Computed values

## orthorhombic MgIrO4 (space group Pnc2), at 600 K
r2SCAN meta-GGA results
heat-carrier mean free path (median): 30 nm
median heat-carrier speed: 3.2 km s⁻¹
median relaxation time of heat-carrying phonons: 8.0 ps